Calculated properties

Formula  Space group  Case  Method  Remark  Result  measured
beta-CuI  No. 164  -  r2SCAN+rVV10  -  CBM effective mass 0.25 m_e  CuI (γ, zincblende, F-43m): electron mass = 0.3 m_e
hexagonal Hf$_4$C$_2$AsSe  No. 187  -  rev-vdW-DF2  -  density of states N(E) averaged over approximately E$_F$ ± 0.2 eV 0.328 states/eV per atom  -
NP-LaPdSn  -  -  DFT (r2SCAN)  -  intermediate-to-maximum principal plasma frequency ratio 0.89; α$_{sol}$ (flat surface) 51 %; T$_{vis}$ (daylight, 10 nm thick film) 28 %; negative of the ratio of the real to the imaginary part of the permittivity at 800 nm 0.00; reflectance (800 nm) 48 %; reflectance difference between polarizations at 800 nm 13 points  -
tetragonal Ga$_4$GeSb$_2$Te  No. 121  Sb on the Te site, in the growth that favours it most  r2SCAN+rVV10 with HSE06 band edges  -  energy of formation for net charge 0 with the electron chemical potential at the VBM 0.26 eV; energy of formation for net charge -1 with the electron chemical potential at the VBM 0.27 eV  -
CrMoO4F  P4/nmm  (101) surface, ending in half a plane of Cr2O4 over Mo  r2SCAN+U  -  depth of empty surface states below the conduction band minimum 0.93 eV; average surface stress (f$_{xx}$ + f$_{yy}$)/2 (positive in tension) 0.4 N/m  -
D019 Fe3Ga  P63/mmc  -  DFT (r2SCAN)  -  imaginary part of the interband dielectric function at 0.5 eV 54; imaginary part of the interband dielectric function at 0.75 eV 35; imaginary part of the interband dielectric function at 1 eV 32; imaginary part of the interband dielectric function at 1.25 eV 26; imaginary part of the interband dielectric function at 1.5 eV 31; imaginary part of the interband dielectric function at 2 eV 23  -
monoclinic Rb$_5$TlCl$_6$  No. 12  -  r2SCAN+rVV10  without LO-TO splitting  highest phonon wavenumber at q = 0 (without LO–TO splitting) 149 cm⁻¹  -
orthorhombic MoGe$_2$  No. 62  at 600 K  DFT (r2SCAN)  -  frequency ω at which the normalized cumulative κ$_L$ reaches 50% 99 cm⁻¹; frequency ω at which the normalized cumulative κ$_L$ reaches 90% 205 cm⁻¹  -
tetragonal Li$_2$AcInS$_4$  No. 121  -  DFT (r2SCAN)  -  S 3p PDOS per atom integrated over occupied states 4.9; VBM-referenced center of mass of the occupied S 3p partial DOS -1.78 eV  -
monoclinic CoGe  C2/m  -  DFT (r2SCAN)  -  volume-normalised absorption cross-section of a small spherical particle in water over 400–700 nm 15 μm²/μm³; volume-normalised absorption cross-section of a small spherical particle in water over 700–1350 nm 5.1 μm²/μm³  -
Ca2IrAu  P4/mmm  -  DFT (r2SCAN)  -  ρλ figure of merit along the worst transport axis 21.9 ×10⁻¹⁶ Ω m²  -
beta1-NiZn  -  -  DFT (r2SCAN)  -  DOS at E$_F$ 0.45 per eV per atom  -
MgAl2Se4  R-3m  Si on Al's site  r2SCAN+rVV10 with HSE06 band edges  -  no. of unpaired e⁻ (charge +1) 0.00; no. of unpaired e⁻ (charge 0) 1; no. of unpaired e⁻ (charge -1) 0.00  -
monoclinic U$_2$W$_3$Si$_4$  No. 14  -  DFT (r2SCAN)  -  ρλ figure of merit along the worst transport axis 30.3 ×10⁻¹⁶ Ω m²; spin polarization of the current -27 %  -
CsSiTe3  Cc  -  hybrid DFT (HSE06)  -  theoretical VBM–CBM gap 1.80 eV  -
cubic YbAs  No. 225  -  DFT-PBE  -  cell length a 5.809 angstrom  a = 5.698 Å (NaCl type)